With r²SCAN, we obtain for NbGeW2Si2 (Amm2) a formation energy of 0.15 eV/atom.

Calculations on Rb2K4SbBi (#38) with MACE-MPA-0+D3(BJ) (machine-learned potential) yield an atomic volume of 44.5 Å^3/atom.

Calculations on Pd5In3/4H-SiC (000-1) with r²SCAN yield an interfacial energy of 1.22 J m⁻².

With r²SCAN+U, we obtain for MnCa2SbO6 (#11) a K/G of 1.88, a speed of sound (longitudinal) of 7.22 km s⁻¹, a v_t of 4.02 km s⁻¹, an average acoustic velocity of 4.48 km s⁻¹, a T_Debye of 586 K and a minimal lattice thermal conductivity (k_min) of 1.6 W/(m·K).

Calculations on amorphous Nb40Ta30Ti30 oxide with r²SCAN+rVV10 (remark: a learned potential made the glass; this method failed its lab check; its conductivities tend to be low) yield a thermal conductivity (Allen-Feldman, 600 K) of 0.958 W/(m·K).

Calculations on Sn3SrCs4Se9 (#146) with r²SCAN+rVV10 yield a magnetization M of 0.00 μ_B/atom.

Calculations on SnSrSe2 (#31) with r²SCAN+rVV10 shifted to the HSE06 gap yield a calculated absorption threshold measured from the band-gap energy of 0.03 eV, a threshold energy for direct absorption of 10 per micrometer of 1.65 eV, a direct optical absorption coefficient α at λ = 589 nm of 18 per μm and a η_max of an ideal 0.5 μm thick solar cell (direct transitions only) of 30.2 %.

Calculations on MnGdSbO6 (#149) with r²SCAN+U yield a convex hull distance ΔE_hull of 0.0 meV atom⁻¹, a calculated density of 6.39 g/cm³ and a SOC-corrected formation energy of -2.409 eV/atom.

Calculations on vanadium replacing germanium in Pb3GeO5 (#4) with r²SCAN with HSE06 band edges (remark: further charges may be stable) yield a number of singly occupied orbitals in the +1 charge state of 0.00 and a number of singly occupied orbitals in the 0 charge state of 1.

With SOGGA11, we obtain for IrCsSe2 (#194) (lattice parameters set to CsIrS2 values) (remark: doubtful) an ε_s of 12.3.

With HSE12s, we obtain for monoclinic scandium oxide a calculated E_g (direct) of 5.965 eV. Experimentally, Sc2O3 (Ia-3) has a band gap of 5.9 eV (single crystal).

Calculations on Al9Pt2La3 (#71) with r²SCAN yield a ⟨V_Bader⟩(La) of 22.4 Å3, a ⟨V_Bader⟩(Pt) of 35.1 Å3 and a ⟨V_Bader⟩(Al) of 16.5 Å3.

Calculations on GaCuTa (#139) with r²SCAN yield a reflectivity for light of wavelength 450 nm of 45 %, a reflectivity for light of wavelength 550 nm of 47 %, a reflectivity for light of wavelength 633 nm of 48 % and a reflectivity for light of wavelength 650 nm of 47 %.

With HSE06, we obtain for the Si_As-V_As associate in zinc-blende gallium arsenide a total spin moment for q = +2 of 0 μB, a total spin moment for q = 0 of 0 μB and a total spin moment for q = -2 of 0 μB.

Calculations on ordered In0.6Ga0.4As0.8Sb0.2 (#160) with PET-OMAD-S (machine-learned potential) yield an atomic volume of 27.2 Å^3/atom.

Calculations on Ru4FeV5 (#123) with r²SCAN yield a partial DOS of V 3d states at E_F per eV and V atom of 1.45, a partial DOS of Fe 3d states at E_F per eV and Fe atom of 0.72 and a partial DOS of Ru 4d states at E_F per eV and Ru atom of 0.55.

Calculations on C6H9ClN2O6S (#4) with r²SCAN+SOC yield a valence-band spin splitting of 0.00 meV and a conduction band spin-splitting energy of 0.00 meV.

Calculations on C14H13N3O2S (#2) with r²SCAN+rVV10 yield a formation energy of -0.08 eV/atom.

Calculations on MgGaAlTe3Se (P1) with r²SCAN+rVV10 yield a convex hull distance ΔE_hull of 27 meV atom⁻¹, an atomisation energy per atom of 3.41 eV/atom, a calculated density of 4.57 g/cm³ and a SOC-corrected formation energy of -0.715 eV/atom.

Calculations on GaPd2Ca (#166) with r²SCAN yield a calculated E_g of 0.00 eV.

With r²SCAN, we obtain for CrRh6Pt (P4/mmm) a Cr-site μ_spin magnitude (incl. SOC) of 2.59 μB, a Pt-site μ_spin magnitude (incl. SOC) of 0.22 μB and a net spin magnetic moment including spin–orbit interaction of 0.96 μB per formula unit.

With r²SCAN, we obtain for Sc8C2O (#12) a formation energy of -0.85 eV/atom.

With r²SCAN, we obtain for Cr2Na3H9 (#164) a m_h* (ab plane) of 29 mₑ.

Calculations on Rh5Ca2Ge4 (#69) with r²SCAN yield a partial DOS of Ca 3d states at E_F per eV and Ca atom of 0.24, a partial DOS of Rh 4d states at E_F per eV and Rh atom of 0.46, a partial DOS of Ge 4s states at E_F per eV and Ge atom of 0.061 and a partial DOS of Ge 4p states at E_F per eV and Ge atom of 0.34.

With PBEsol, we obtain for CrMg2N3 (#15) (lattice parameters set to Mg2WN3 values) a magnetization M of 0.17 μ_B/atom.

Calculations on Sc2NCl2 (#166) with r²SCAN+rVV10 yield an interlayer sliding barrier of 0.95 meV/Å² and a sliding energy barrier (higher value if there are two interlayer gaps) of 0.95 meV/Å².

With r²SCAN+U, we obtain for Tb2CoS2O14Te2 (#2) a vibrational Helmholtz free energy at 50 K of 79 meV atom⁻¹, a vibrational Helmholtz free energy at 100 K of 77 meV atom⁻¹, a vibrational Helmholtz free energy at 200 K of 66 meV atom⁻¹, a vibrational Helmholtz free energy at 298 K of 49 meV atom⁻¹, a vibrational Helmholtz free energy at 600 K of -38 meV atom⁻¹ and a vibrational Helmholtz free energy at 1000 K of -206 meV atom⁻¹.

With r²SCAN with HSE06 band edges, we obtain for Ni on Y's site in YOF (Pnma) a number of singly occupied orbitals in the +1 charge state of 2, a number of singly occupied orbitals in the 0 charge state of 1 and a number of singly occupied orbitals in the -2 charge state of 1.

With r²SCAN, we obtain for ordered Cs0.5Na0.5RuO4 (#12) an atomic volume of 19.2 Å^3/atom.

With a dielectric-dependent hybrid+SOC, we obtain for the junction between β-Al0.75Ga1.25O3 and β-Al0.5Ga1.5O3 (substrate: β-Al0.75Ga1.25O3(−201)) a conduction band offset E_c(β-Al0.5Ga1.5O3) − E_c(β-Al0.75Ga1.25O3) of -0.247 eV, a calculated band gap of β-Al0.75Ga1.25O3 of 5.946 eV and a calculated band gap of β-Al0.5Ga1.5O3 of 5.610 eV.

With r²SCAN, we obtain for ytterbium tantalate (#15) a main component V_zz of the EFG tensor at Ta of -24.9 ×10²¹ V/m², a Ta quadrupolar asymmetry parameter η_Q of 0.22, a Ta quadrupolar coupling magnitude of 1910 MHz and a frequency of the uppermost Ta NQR line of 407 MHz.

Calculations on C_N in germanium nitride (#159) (2a (0, 0, 0.3)) with r²SCAN with HSE06 band edges yield a (+/0) donor level above the valence band of 1.69 eV, a (+/0) donor level below the conduction band of 2.10 eV, a (0/−) acceptor level above the valence band of 2.27 eV and a (0/−) acceptor level below the conduction band of 1.53 eV.